DFT results

HfS$_2$ in R-3m, rhombohedral, P$_\text{S}$, site 6c at 0 0 0.38 / r²SCAN+rVV10 with HSE06 band edges (remark: further charges may be stable) / ZPL energy for electron capture by the 0 charge state: 1.16 eV / structural relaxation energy after a defect of charge 0 captures an electron: 0.52 eV / average phonon energy for electron capture in charge state 0: 24 meV / peak photon energy emitted if electron capture by the 0 charge state is radiative: 0.64 eV
chalcopyrite Ga$_2$AsP, P$_\text{i}$ / r²SCAN with HSE06 band edges / ZPL energy for electron capture by the 0 charge state: 1.07 eV / structural relaxation energy after a defect of charge 0 captures an electron: 0.25 eV / average phonon energy for electron capture in charge state 0: 28 meV / lower bound to the Huang-Rhys S factor for electron capture at a centre in charge state 0: 8.8 / classical barrier for electron capture by multiphonon emission at a center of charge 0: 0.67 eV / peak photon energy emitted if electron capture by the 0 charge state is radiative: 0.82 eV
m-LaVO$_4$, Mo$_\text{V}$ / r²SCAN with HSE06 band edges / no-phonon line energy for hole trapping by the defect in charge state 0: 4.04 eV / Franck–Condon relaxation energy on hole trapping by the 0 charge state: 1.15 eV / ⟨ħω⟩ (h⁺ capture, initial q = 0): 74 meV / lower bound on the electron–phonon coupling strength (Huang–Rhys S) for hole capture at defect charge 0: 15.6 / classical nonradiative hole-trapping barrier (defect charge 0 before capture): 1.81 eV / luminescence peak if a centre of charge 0 captures a hole radiatively: 2.88 eV
CsSbF$_6$ in R-3, rhombohedral, Mo$_\text{Sb}$ / r²SCAN with HSE06 band edges / no-phonon line energy for hole trapping by the defect in charge state 0: 4.18 eV / Franck–Condon relaxation energy on hole trapping by the 0 charge state: 1.14 eV / ⟨ħω⟩ (h⁺ capture, initial q = 0): 65 meV / classical nonradiative hole-trapping barrier (defect charge 0 before capture): 2.03 eV / luminescence peak if a centre of charge 0 captures a hole radiatively: 3.04 eV / PL FWHM (300 K, hole capture, initial charge 0): 0.69 eV
CuPdSbS$_3$ in P2$_1$2$_1$2$_1$, orthorhombic, H$_\text{i}$ / r²SCAN with HSE06 band edges / no-phonon line energy for hole trapping by the defect in charge state -1: 0.81 eV / Franck–Condon relaxation energy on hole trapping by the -1 charge state: 0.18 eV / ⟨ħω⟩ (h⁺ capture, initial q = -1): 58 meV / classical nonradiative hole-trapping barrier (defect charge -1 before capture): 0.57 eV / luminescence peak if a centre of charge -1 captures a hole radiatively: 0.64 eV / PL FWHM (300 K, hole capture, initial charge -1): 0.27 eV
Ba$_2$BiSbO$_6$ in R-3, rhombohedral, Sn$_\text{Bi}$ / r²SCAN with HSE06 band edges / no-phonon line energy for hole trapping by the defect in charge state -1: 2.00 eV / Franck–Condon relaxation energy on hole trapping by the -1 charge state: 0.83 eV / ⟨ħω⟩ (h⁺ capture, initial q = -1): 56 meV / lower bound on the electron–phonon coupling strength (Huang–Rhys S) for hole capture at defect charge -1: 14.8 / luminescence peak if a centre of charge -1 captures a hole radiatively: 1.17 eV
Ba$_3$Te$_2$O$_9$ in P6$_3$/mmc, hexagonal, C$_\text{O}$, site 6h at 0.86 0.71 0.25 / r²SCAN with HSE06 band edges / no-phonon line energy for hole trapping by the defect in charge state +1: 3.26 eV / Franck–Condon relaxation energy on hole trapping by the +1 charge state: 1.60 eV / ⟨ħω⟩ (h⁺ capture, initial q = +1): 43 meV / lower bound on the electron–phonon coupling strength (Huang–Rhys S) for hole capture at defect charge +1: 37.4 / classical nonradiative hole-trapping barrier (defect charge +1 before capture): 0.44 eV / luminescence peak if a centre of charge +1 captures a hole radiatively: 1.67 eV
SrZrO$_3$ in Pnma, orthorhombic, N$_\text{O}$, site 8d at 0.21 0.54 0.71 / HSE06 (remark: further charges may be stable) / ZPL energy for electron capture by the 0 charge state: 3.20 eV / structural relaxation energy after a defect of charge 0 captures an electron: 1.19 eV / average phonon energy for electron capture in charge state 0: 55 meV / lower bound to the Huang-Rhys S factor for electron capture at a centre in charge state 0: 21.7 / classical barrier for electron capture by multiphonon emission at a center of charge 0: 0.84 eV / peak photon energy emitted if electron capture by the 0 charge state is radiative: 2.00 eV
ThNF in R-3m, interstitial N / r²SCAN with HSE06 band edges / ZPL energy for electron capture by the 0 charge state: 2.28 eV / structural relaxation energy after a defect of charge 0 captures an electron: 1.04 eV / average phonon energy for electron capture in charge state 0: 68 meV / lower bound to the Huang-Rhys S factor for electron capture at a centre in charge state 0: 15.2 / classical barrier for electron capture by multiphonon emission at a center of charge 0: 0.37 eV / peak photon energy emitted if electron capture by the 0 charge state is radiative: 1.23 eV
SiS2-type BeCl$_2$, Li$_\text{Be}$ / r²SCAN+rVV10 with HSE06 band edges (remark: further charges may be stable) / ZPL energy for electron capture by the 0 charge state: 5.19 eV / structural relaxation energy after a defect of charge 0 captures an electron: 1.78 eV / peak photon energy emitted if electron capture by the 0 charge state is radiative: 3.40 eV / emission FWHM at 300 K for electron capture in charge state 0: 0.77 eV
AgMgAsO4 in I-4, Mg on As's site / r²SCAN with HSE06 band edges (remark: further charges may be stable) / no-phonon line energy for hole trapping by the defect in charge state -1: 1.77 eV / Franck–Condon relaxation energy on hole trapping by the -1 charge state: 0.61 eV / ⟨ħω⟩ (h⁺ capture, initial q = -1): 36 meV / classical nonradiative hole-trapping barrier (defect charge -1 before capture): 0.55 eV / luminescence peak if a centre of charge -1 captures a hole radiatively: 1.16 eV / PL FWHM (300 K, hole capture, initial charge -1): 0.45 eV
ZrO$_2$ in Pca2$_1$, orthorhombic, Mg$_\text{Zr}$ / r²SCAN with HSE06 band edges (remark: further charges may be stable) / ZPL energy for electron capture by the 0 charge state: 4.05 eV / structural relaxation energy after a defect of charge 0 captures an electron: 3.60 eV / average phonon energy for electron capture in charge state 0: 54 meV / lower bound to the Huang-Rhys S factor for electron capture at a centre in charge state 0: 66.2 / classical barrier for electron capture by multiphonon emission at a center of charge 0: 0.01 eV
gamma-MnP$_4$, As$_\text{P}$, site 4a at 0.2 0.25 0.44 / r²SCAN with HSE06 band edges / no-phonon line energy for hole trapping by the defect in charge state -1: 1.32 eV / Franck–Condon relaxation energy on hole trapping by the -1 charge state: 0.38 eV / ⟨ħω⟩ (h⁺ capture, initial q = -1): 38 meV / lower bound on the electron–phonon coupling strength (Huang–Rhys S) for hole capture at defect charge -1: 10.0 / luminescence peak if a centre of charge -1 captures a hole radiatively: 0.95 eV
LaPdSbO$_6$ in P312, trigonal, Mg$_\text{La}$ / r²SCAN with HSE06 band edges (remark: further charges may be stable) / ZPL energy for electron capture by the 0 charge state: 2.70 eV / structural relaxation energy after a defect of charge 0 captures an electron: 0.60 eV / average phonon energy for electron capture in charge state 0: 54 meV / lower bound to the Huang-Rhys S factor for electron capture at a centre in charge state 0: 11.0 / classical barrier for electron capture by multiphonon emission at a center of charge 0: 1.84 eV / peak photon energy emitted if electron capture by the 0 charge state is radiative: 2.10 eV
GeNb$_2$O$_6$ in Cc, monoclinic, W$_\text{Nb}$, site 4a at 0.33 0.26 0.02 / r²SCAN with HSE06 band edges (remark: further charges may be stable) / no-phonon line energy for hole trapping by the defect in charge state 0: 1.99 eV / Franck–Condon relaxation energy on hole trapping by the 0 charge state: 0.47 eV / ⟨ħω⟩ (h⁺ capture, initial q = 0): 66 meV / lower bound on the electron–phonon coupling strength (Huang–Rhys S) for hole capture at defect charge 0: 7.1 / classical nonradiative hole-trapping barrier (defect charge 0 before capture): 1.24 eV / luminescence peak if a centre of charge 0 captures a hole radiatively: 1.52 eV
Bi$_3$GaS$_6$ in Cmc2$_1$, orthorhombic, S$_\text{i}$ / r²SCAN+rVV10 with HSE06 band edges (remark: further charges may be stable) / ZPL energy for electron capture by the +4 charge state: 1.28 eV / classical barrier for electron capture by multiphonon emission at a center of charge +4: 0.03 eV
delta′-SrSiO$_3$, O$_\text{i}$ / r²SCAN with HSE06 band edges (remark: further charges may be stable) / ZPL energy for electron capture by the -1 charge state: 3.36 eV / structural relaxation energy after a defect of charge -1 captures an electron: 2.42 eV
orthorhombic antiperovskite Sr$_3$SiO, O$_\text{Si}$ / r²SCAN+rVV10 with HSE06 band edges (remark: further charges may be stable) / no-phonon line energy for hole trapping by the defect in charge state 0: 0.38 eV / Franck–Condon relaxation energy on hole trapping by the 0 charge state: 0.26 eV / ⟨ħω⟩ (h⁺ capture, initial q = 0): 30 meV / lower bound on the electron–phonon coupling strength (Huang–Rhys S) for hole capture at defect charge 0: 8.7 / classical nonradiative hole-trapping barrier (defect charge 0 before capture): 0.01 eV
SrZr$_4$(AsO$_4$)$_6$ in R-3, rhombohedral, Al$_\text{Zr}$, site 6c at 0 0 0.15 / r²SCAN with HSE06 band edges (remark: further charges may be stable) / ZPL energy for electron capture by the 0 charge state: 4.61 eV / structural relaxation energy after a defect of charge 0 captures an electron: 1.66 eV / average phonon energy for electron capture in charge state 0: 66 meV / lower bound to the Huang-Rhys S factor for electron capture at a centre in charge state 0: 25.2 / classical barrier for electron capture by multiphonon emission at a center of charge 0: 1.31 eV / peak photon energy emitted if electron capture by the 0 charge state is radiative: 2.95 eV
Cd$_4$ZnS$_5$ in R3m, rhombohedral, S$_\text{i}$ / r²SCAN with HSE06 band edges / ZPL energy for electron capture by the +1 charge state: 1.61 eV / structural relaxation energy after a defect of charge +1 captures an electron: 0.37 eV / average phonon energy for electron capture in charge state +1: 40 meV / classical barrier for electron capture by multiphonon emission at a center of charge +1: 1.02 eV / peak photon energy emitted if electron capture by the +1 charge state is radiative: 1.23 eV / emission FWHM at 300 K for electron capture in charge state +1: 0.36 eV
beta-Si3N4 in P63/m, H on N's site, site 2c at 1/3 2/3 0.25 / r²SCAN with HSE06 band edges / ZPL energy for electron capture by the +2 charge state: 3.52 eV / structural relaxation energy after a defect of charge +2 captures an electron: 1.15 eV / average phonon energy for electron capture in charge state +2: 72 meV / lower bound to the Huang-Rhys S factor for electron capture at a centre in charge state +2: 16.0 / classical barrier for electron capture by multiphonon emission at a center of charge +2: 1.22 eV / peak photon energy emitted if electron capture by the +2 charge state is radiative: 2.37 eV
rock-salt PbTe in Fm-3m, cubic, O$_\text{Te}$ / r²SCAN+rVV10 with HSE06 band edges / no-phonon line energy for hole trapping by the defect in charge state -2: 0.80 eV / Franck–Condon relaxation energy on hole trapping by the -2 charge state: 0.39 eV / ⟨ħω⟩ (h⁺ capture, initial q = -2): 10 meV / lower bound on the electron–phonon coupling strength (Huang–Rhys S) for hole capture at defect charge -2: 37.5 / classical nonradiative hole-trapping barrier (defect charge -2 before capture): 0.11 eV / luminescence peak if a centre of charge -2 captures a hole radiatively: 0.41 eV
2H-WSe2 in P63/mmc, Mn on W's site / r²SCAN+rVV10 with HSE06 band edges / no-phonon line energy for hole trapping by the defect in charge state -1: 0.91 eV / Franck–Condon relaxation energy on hole trapping by the -1 charge state: 0.04 eV / luminescence peak if a centre of charge -1 captures a hole radiatively: 0.87 eV / PL FWHM (300 K, hole capture, initial charge -1): 0.11 eV
Ga$_5$As$_3$Se$_3$ in Pmm2, orthorhombic, Cr$_\text{Ga}$, site 2g at 0 0.34 0.01 / r²SCAN+rVV10 with HSE06 band edges / no-phonon line energy for hole trapping by the defect in charge state -1: 0.93 eV / Franck–Condon relaxation energy on hole trapping by the -1 charge state: 0.16 eV / ⟨ħω⟩ (h⁺ capture, initial q = -1): 22 meV / lower bound on the electron–phonon coupling strength (Huang–Rhys S) for hole capture at defect charge -1: 7.4 / classical nonradiative hole-trapping barrier (defect charge -1 before capture): 0.89 eV / luminescence peak if a centre of charge -1 captures a hole radiatively: 0.76 eV